formula & symmetry & case & functional & remark & result & measured \\
\hline
BiRu2O6 & P-31m & (10-12) surface, ending in O over Ru, from the bulk band edges & r²SCAN & - & surface IP 5.89 eV & - \\
SrMnF6 & R-3m & (11-20) surface, 3.6 Å film & HSE06 & - & surface IP 10.47 eV & - \\
15R-ZnS & R3m & (11-20) surface & r2SCAN+rVV10 & - & surface IP 6.40 eV & ZnS (phase not stated): surface ionisation energy = 7.5 eV \\
BaIn2Pb2Sb2 & R-3m & (01-12) surface & r²SCAN & - & surface IP 3.44 eV & - \\
ZrSeS$_{2}$ & P2$_{1}$/m & (1 0 1) slab, terminated by S over Se, from the bulk band edges & r2SCAN+rVV10 & - & surface IP 5.48 eV & - \\
Mo$_{3}$W$_{2}$Se$_{10}$ & Cm & two-dimensional (2D) nanosheet, 2 layers & r2SCAN+rVV10 & doubtful & surface IP 5.25 eV & - \\
LaMoO4 & P21/c & (22-1) surface & r²SCAN & - & surface IP 4.10 eV & - \\
VSe2H & - & sheet, two layers, turned 180°, Se over Se & rVV10 & - & IP 5.74 eV & - \\
Zn$_{2}$SrN$_{2}$ & P$\bar{3}$m1 & (10$\bar{1}$1) slab & r²SCAN & - & surface IP 3.04 eV & - \\
Cs4Zn3F10 & Cmce & (111) surface, ending in CsF2 over CsF, from the bulk band edges & r²SCAN & - & surface IP 6.20 eV & - \\
HfSHBr & R3m & two-dimensional (2D) nanosheet, 2 layers & PBEsol & doubtful & surface IP 6.61 eV & - \\
CoCuO$_{3}$ & R$\bar{3}$ & (0001) slab, terminated by Cu over 3 O, from the bulk band edges & r2SCAN+U & - & surface IP 6.21 eV & - \\
TiSiO$_{4}$ & F$\bar{4}$3m & (1 0 0) slab, terminated by half a layer of O over Si, from the bulk band edges & r²SCAN & - & surface IP 8.17 eV & - \\
AgOCN & P21/m & (001) surface, ending in O over C and N, from the bulk band edges & HSE06 & - & surface IP 8.34 eV & - \\
SrMnO(BO3) & Pnma & (101) surface, ending in O (out of SrO3) over B, SrO2 (out of SrO3) and Sr, from the bulk band edges & HSE06 & - & surface IP 5.39 eV & - \\
GaZnCuSe$_{3}$ & Cm & (0 1 0) slab, terminated by GaZnCuSe3 over GaZnCuSe3, from the bulk band edges & HSE06 & - & surface IP 5.44 eV & - \\
beta-SiB$_{3}$ & - & (0 1 0) slab, terminated by half a layer of Si over Si, from the bulk band edges & HSE06 & - & surface IP 6.06 eV & - \\
Nb$_{2}$ZnBa$_{3}$O$_{9}$ & P$\bar{3}$m1 & (01$\bar{1}$2) slab, terminated by half a layer of O over BaNbO, from the bulk band edges & r²SCAN & - & surface IP 5.78 eV & - \\
SnTi$_{3}$Ca$_{4}$Si$_{4}$O$_{20}$ & P$\bar{1}$ & (1 1 $\bar{2}$) slab & r²SCAN & - & surface IP 6.82 eV & - \\
BaH$_{4}$O$_{2}$Br$_{2}$ & C2/c & (0 0 1) slab, 7.6 Å film & r2SCAN+D3(BJ)-ATM & - & surface IP 6.76 eV & - \\
BaKPO$_{4}$ & Pnma & (1 0 1) slab, terminated by 2 O over K, from the bulk band edges & r²SCAN & - & surface IP 5.87 eV & - \\
CdAlAsSe & R3m & (11-20) surface, ending in CdAlAsSe over CdAlAsSe, from the bulk band edges & HSE06 & - & surface IP 5.93 eV & - \\
InKS & Cmcm & (0 0 1) slab, 15.0 Å film & TM & - & surface IP 3.63 eV & - \\
Na$_{3}$Fr$_{2}$Br$_{5}$ & C2/m & (0 1 0) slab, 7.0 Å film & HSE06 & - & surface IP 6.33 eV & - \\
Na2LuBiTe4 & P2/c & (10-1) surface & r2SCAN+rVV10 & - & surface IP 5.06 eV & - \\
Na$_{2}$Se$_{2}$ & P6$_{3}$/mmc & (10$\bar{1}$1) slab, terminated by half a layer of Na over Na and Se, from the bulk band edges & HSE06 & - & surface IP 3.74 eV & - \\
PbTeO3 & P41 & (110) surface, ending in half a plane of Pb2Te2 over O, from the bulk band edges & HSE06 & - & surface IP 5.77 eV & - \\
beta-Rb$_{2}$C$_{2}$O$_{4}$ & - & (1 1 1) slab, terminated by O over Rb, from the bulk band edges & r²SCAN & - & surface IP 5.27 eV & - \\
K4SnO4 & P-1 & (101) surface, ending in K over K and O, from the bulk band edges & HSE06 & - & surface IP 4.27 eV & - \\
Zn$_{2}$O$_{5}$S & C2/m & (2 0 $\bar{1}$) slab, terminated by O over 2 Zn, from the bulk band edges & HSE06 & - & surface IP 9.01 eV & - \\
AlCo$_{2}$Ta$_{2}$Sb & I$\bar{4}$2d & (0 0 1) slab, terminated by half a layer of Co over Ta$_{2}$AlSb, from the bulk band edges & r²SCAN & - & surface IP 4.20 eV & - \\
beta-TeO$_{2}$ & Pbca & (1 0 0) slab, terminated by Te over O, from the bulk band edges & r2SCAN+rVV10 & - & surface IP 5.25 eV & - \\